Computed values

HSE06 hybrid DFT run on PdAu4In in C2/m, (100)-oriented surface, 17.4 Å film finished: work function φ = 4.86 eV
r2SCAN meta-GGA run on BaAg3Al2 in Cmcm, (110) surface, ending in half a plane of Ag over Ag finished: work function φ = 3.23 eV
r2SCAN meta-GGA run on MgNb2S4 in Pnnm, (100)-oriented surface, a half layer of MgNb2 termination above 2 S, 2 S, MgNb2 and 2 S finished: work function φ = 4.00 eV
r2SCAN meta-GGA run on Ti4MnRu3 in P4/mmm, (214)-oriented surface finished: work function φ = 3.73 eV